Computed values

compound; symmetry; case; functional; mean-field Néel temperature T_N from energy mapping [K]
K2NiF4-type La₂NiO₄; -; transition: Néel; r²SCAN fit to orders, mean field; 738
CoCrF₆; #14; transition: Néel; r²SCAN+U fit to orders, mean field; 410
hematite (Fe₂O₃); -; transition: Néel; r²SCAN fit to orders, mean field; 1541
Li₂NiF₅; #12; transition: Néel; r²SCAN+U fit to orders, mean field; 301